Calculated properties

At the HSE06 level, a configurationally random alloy of CaTi0.75Mn0.25O3 (Pnma) shows a calculated band gap of 3.5 eV.
According to r2SCAN, ilmenite-type sodium manganese trichloride (+3% equibiaxial strain in (11-20), other strain components zero) has a lowest optical phonon at the zone centre (negative if imaginary) of 84.08 cm⁻¹.
According to LDA, the strontium tin arsenide Sr4SnAs (Cmcm) has a volume of 33 Å³/atom.
According to PBEsol, Al2BaSe2Te2 (Cccm) ([100] axis strained uniaxially by -1%) has a static permittivity of 10.